Calculations on RbLaNb$_{2}$O$_{7}$ in Ima2, no. 46 (element: Rb) with a learned potential, harmonic, at constant volume, on a structure that the potential relaxed and DFT didn't yield a harmonic heat capacity at 298 K by a learned potential of 217 J/(mol K).